1. AlB2-type CrB2 (P6/mmm): WC (remark: other calculations of this phase find no net moment) magnetic moment per formula unit 0.84 μB